| Compound | Symmetry | System | Theory | Remark | Result |
|---|---|---|---|---|---|
| Hf2 Hg1 Ti1 | P4/mmm | - | LDA | without LO-TO splitting | highest-frequency Γ mode without LO–TO splitting 257 cm⁻¹ |
| Ga1 La1 Pd3 | Imma | - | r2SCAN | - | ħω_p 3.63 eV; root-mean-square Fermi velocity 4.85 ×10⁵ m/s; λ × ρ0 19.0 ×10⁻¹⁶ Ω m²; minimum plasma frequency 2.90 eV; maximum plasma frequency 4.35 eV; resistivity scaling figure of merit ρλ for the best axis 13.2 ×10⁻¹⁶ Ω m² |
| Ge1 Mn1 Se5 Sr2 | Cmc2₁ | - | r²SCAN+rVV10 | - | logarithmic volume derivative of the magnetic moment 0.07; bulk modulus 42.3 GPa |
| La2 Rh2 Y3 | C2/m | - | r2SCAN | - | elastic stiffness constant C46 -1.2 GPa |
| Al1 Cu5 Ni6 | Immm | -1% uniaxial strain parallel to [010] | PET-OMat-S (machine-learned potential) | - | volume 11.3 A^3/atom |
| ErAgS2 | I41md | - | r²SCAN+SOC | - | Seebeck coefficient at zero doping and T = 900 K -146 μV K⁻¹ |
| strontium diselenite (SrSe₂O₅) | P1̄ | CB electrons | r²SCAN+SOC | - | 300 K Seebeck coefficient when doped to 1e+18 carriers per cubic centimeter -659 μV K⁻¹; 300 K Seebeck coefficient when doped to 1e+19 carriers per cubic centimeter -461 μV K⁻¹; 300 K Seebeck coefficient when doped to 1e+20 carriers per cubic centimeter -264 μV K⁻¹; 300 K Seebeck coefficient when doped to 1e+21 carriers per cubic centimeter -80 μV K⁻¹ |
| yttrium digermanate (Y₂Ge₂O₇) | P2₁/c | - | r2SCAN | - | ΔEf -2.81 eV per atom |
| Ba8 Ga1 Sn2 | C2/m | - | r2SCAN | - | magnetic moment per atom 0.00 μB per atom |
| Hf1 S2 Se4 Zr2 | P3m1 | +1.5% isotropic strain within the (0001) plane | r²SCAN+rVV10 | - | strong-absorption edge at α = 10 × 10⁴ cm⁻¹ 1.734 eV; reflectance R at λ = 589 nm 40.95 %; optical constant n at 589 nm 4.019; 589 nm extinction coefficient 1.427; optical constant n at 193 nm 1.771; 193 nm extinction coefficient 2.062 |
| wurtz-stannite CZSiS | - | - | r2SCAN | - | ΔEf -0.68 eV per atom |
| Ir5 Ti1 | Cmmm | - | HSE03 | - | frequency of the lowest Γ-point optical mode (negative values denote imaginary frequencies) 106.3 cm⁻¹ |
| rhombohedral perovskite lanthanum aluminium oxide | - | substitutional Hf on the Al site, 1 of 8 replaced | r2SCAN | doubtful | substitutional energy 1.93 eV |
| Br12 Sc2 Sn3 | R3c | - | r²SCAN+rVV10 | - | shear modulus G 9 GPa; Young's modulus of elasticity 24 GPa |
| rock-salt AgF | Fm-3m | holes | HSE06+SOC | - | peak τ-scaled power factor σS²/τ at 300 K 100 ×10¹⁰ W/(m K² s); peak τ-scaled power factor σS²/τ at 600 K 150 ×10¹⁰ W/(m K² s); peak τ-scaled power factor σS²/τ at 900 K 170 ×10¹⁰ W/(m K² s) |
| As4 Be1 Si2 Zn1 | I4̄ | - | r2SCAN | - | static dielectric constant ε0 11.6 |